First-principles data

We ran r²SCAN on orthorhombic Y₇Pt₂Se₂ (Imm2, No. 44) and found that its cell volume per atom is 25.6 Å³ per atom.

We ran r2SCANh on orthorhombic Li₃Mg₂Ni₂RuO₈ (Cmm2, No. 35) and found that its site magnetic moment (max.) is 1.63 Bohr magnetons, its saturation magnetization is 0.00 T and its lowest energy among non-FM spin configurations, referenced to FM is -58 meV per magnetic atom.